Calculated properties

BaSr₂PbO₅ (space group Immm) | r2SCAN | energy above hull 47 meV/atom | cohesive energy 4.88 eV/atom | density 6.47 g/cm³ | formation energy with spin-orbit coupling -2.334 eV/atom
ThCr2Si2-type NpCo₂Si₂ | r2SCAN | net magnetic moment 0.00 μB/atom
Fm-3m Ag(111) on P-3m1 CaMg2As2(0001), fit 2 | r²SCAN+rVV10 (remark: this method failed a lab check: work of separation) | work of separation 1.13 J/m²
MnP-type MoAs (space group Pnma) | r2SCAN | percent change of axes for 1 percent of volume (a) 0.38 | percent change of axes for 1 percent of volume (b) 0.44 | percent change of axes for 1 percent of volume (c) 0.18
Sr2ZnRhO5 (space group Cmc21) | r2SCAN | electrons per atom (filled shells, Zn 3d) 9.9 | band centre from the valence band top (filled shells, Zn 3d) -5.41 eV | electrons per atom (filled shells, Rh 4d) 7.1 | band centre from the valence band top (filled shells, Rh 4d) -3.27 eV | electrons per atom (filled shells, O 2p) 5.1 | band centre from the valence band top (filled shells, O 2p) -2.94 eV
Lu₂C₃N₆ (space group R32), +2.25% biaxial strain in (101̄0), no Poisson relaxation | r2SCAN | static dielectric constant 9.3
orthorhombic MgSiN₂ (space group Pna2₁), temperature: 300 | HSE06 | lattice thermal conductivity in its best direction at 300 K by the Boltzmann equation in HSE06 61.08 W/(m K) | mean lattice thermal conductivity with one isotope of each element at 300 K by the Boltzmann equation in HSE06 61.22 W/(m K) | share of the heat-carrying phonons' scattering that is by four-phonon collisions at 300 K by the Boltzmann equation in HSE06 2.1 % | free path beyond which half of the heat is carried at 300 K by the Boltzmann equation in HSE06 215.5 nm | lattice thermal conductivity along a at 300 K by the Boltzmann equation in HSE06 53.64 W/(m K) | lattice thermal conductivity along b at 300 K by the Boltzmann equation in HSE06 61.08 W/(m K); vs experiment: thermal conductivity 23 W/(m K) (ceramic, 300 K)
Ta₃B₄ on a ZnSe(110) substrate | r2SCAN | interface energy 1.92 J/m²
Cd₃MnTe₄ (space group I4̄2m) | HSE06 | calculated least direct gap 1.89 eV | calculated band gap with spin-orbit coupling 1.72 eV
(NH₄)₂Zn₅(HPO₃)₆·4H₂O (space group P1̄) | r²SCAN+rVV10 | mean Bader basin volume (N) 16.4 Å³ | mean Bader basin volume (H) 4.4 Å³ | mean Bader basin volume (Zn) 10.3 Å³ | mean Bader basin volume (P) 3.8 Å³ | mean Bader basin volume (O) 16.9 Å³
RbK₂BiBr₆ (space group R3) | r²SCAN+rVV10 | energy above hull 45 meV/atom | cohesive energy 2.93 eV/atom | density 3.61 g/cm³ | formation energy with spin-orbit coupling -1.476 eV/atom
TaNbO₅ (space group Cc), wavelength: 193 | HSE06 with independent particles, at long wavelengths | long-wave refractive index by independent particles on HSE06's bands 2.18 | long-wave birefringence by independent particles on HSE06's bands 0.137